Computed values

At the HSE06 level, rhombohedral Ag<sub>3</sub>PmTe<sub>3</sub> in R-3 (remark: 4f levels left out) shows a calculated energy gap of 1.79 eV.